Simulation summary

RbVOF4 [No. 14]
functional: r²SCAN
volume: 16 Å³ per atom

WAlGe [No. 43]
functional: r²SCAN
formation energy: -0.1 eV per atom

tungstenite (WS2) [No. 194]
functional: r²SCAN+rVV10
rms displacement along one axis at 298 K (W): 0.061 Å
rms displacement along one axis at 298 K (S): 0.072 Å

B2Al4P5As [No. 156], (0001) in-plane biaxial strain of +1.5%
functional: r²SCAN
lowest optical phonon at the zone centre (negative if imaginary): 63.14 cm⁻¹

Sr3Ce3NpN8 [No. 166]
functional: r²SCAN
electrons per atom (filled shells, Ce 5d): 1.7
band centre from the valence band top (filled shells, Ce 5d): -2.33 eV
electrons per atom (filled shells, Ce 4f): 0.9
band centre from the valence band top (filled shells, Ce 4f): -1.26 eV
electrons per atom (filled shells, Np 6d): 1.9
band centre from the valence band top (filled shells, Np 6d): -2.71 eV

HoIn2O4Cl [No. 123]
functional: r²SCAN
remark: doubtful: the cell isn't fully relaxed
density of states within about 0.2 eV of the Fermi level: 0.046 states/eV per atom
spin polarisation near the Fermi level: -66.82 %
largest spin moment on one atom: 3.936 μB

YNiGe2 [No. 166]
functional: LDA
density of states within about 0.2 eV of the Fermi level: 0.329 states/eV per atom
mean Fermi velocity: 5.988 10⁵ m/s

Sc5Pt2Au2 [No. 64]
functional: r²SCAN
magnetisation: 0.050 T
spin polarisation at Fermi level: -2 %

chalcopyrite CuInSe2 [I-42d]
functional: HSE06
calculated smallest direct gap: 0.850 eV
measured: band gap = 1.02 eV (chalcopyrite, approximate)

Zn4Al3 [No. 176], neutral Zn on the Al site, 28 atoms/cell
functional: r²SCAN
mean outward shift of the defect site's first shell of neighbours: -0.010 Å
largest shift of a host atom: 0.035 Å

Fe5Co3PdNi [No. 99]
functional: r²SCAN
remark: doubtful: it relaxed to a cell whose proportions differ from the given one's by over 8%
magnetic moment: 2.2 μB per atom

CuAuTe2 [No. 122]
functional: r²SCAN+rVV10
permittivity at 633 nm (ε1): -6.3
permittivity at 633 nm (ε2): 2.0

Pb4S2SeTe [No. 119], 1.5 GPa
functional: BLYP
calculated smallest direct gap: 0.269 eV

V4OF11 [No. 5]
functional: r²SCAN+U
field gradient Vzz (O): 0.54 ×10²¹ V/m²
field gradient's asymmetry (O): 0.92
quadrupole coupling size (O): 0.335 MHz
highest NQR line (O): 0.090 MHz

La6MnGe2S14 [P3]
functional: r²SCAN
shear modulus: 32.9 GPa
Young's modulus: 84.2 GPa
Poisson ratio: 0.28
density: 4.50 g/cm³
hydrostatic bulk modulus: 64.1 GPa
universal anisotropy index: 0.13

C10H6I6N2O2 [P-1]
functional: SevenNet-0+D3(BJ) (machine-learned potential)
remark: doubtful: it relaxed to a cell whose proportions differ from the given one's by over 8%
shear modulus (Hill average): 5.01 GPa
Young's modulus (Hill average): 13.17 GPa
Poisson's ratio (Hill average): 0.314
longitudinal speed of sound in a polycrystal: 2.306 km/s
transverse speed of sound in a polycrystal: 1.200 km/s
elastic Debye temperature: 154.3 K

Ba2PtF6 [No. 139]
functional: MACE-MPA-0 (machine-learned potential)
volume: 17 Å³ per atom

Ni(100) (Fm-3m) deposited on AlP(100) (F-43m)
functional: r²SCAN+rVV10 with HSE06 band edges
remark: this method failed a lab check: a barrier's change between two metals on one substrate
electron barrier: 1.29 eV
hole barrier: 0.978 eV

zinc-blende ZnTe, Hf atom occupying a Zn lattice site
functional: r²SCAN+rVV10 with HSE06 band edges
transition level above valence band (-1/-2): 2.14 eV

Pb2CoTeO6 [No. 148]
functional: r²SCAN+U
hole mass (in the ab plane): 2.8 m_e
hole mass (along c): 3.7 m_e

LiScNiSi [No. 216]
functional: HSE06
calculated band gap: 0.9 eV

SrNiO3 [No. 221], Co atom occupying a Ni lattice site, 1 of 8 replaced
functional: HSE06
remark: doubtful
substitution energy: -0.9 eV

Li2SnN2 [P-3m1]
functional: HSE06
calculated least direct gap: 3.58 eV
calculated band gap with spin-orbit coupling: 3.32 eV
density: 5.41 g/cm³
energy above competing phases: -9 meV/atom

TiS [No. 59]
functional: r²SCAN+rVV10
density: 4.52 g/cm³
energy above competing phases: 83 meV/atom
cohesive energy: 5.61 eV/atom
states at Fermi level: 0.21 per eV per atom
measured: TiS (P63/mmc): density = 4.46 g/cm³